Calculated properties

r2SCAN gives Ta<sub>3</sub>Mo<sub>2</sub>Sb<sub>2</sub> (I4/mmm) a density of 11.43 g/cc, an energy above the lowest-energy combination of other phases of 72 meV atom⁻¹, a cohesive energy of 5.87 eV per atom and a total DOS at the Fermi energy of 0.53 per eV per atom.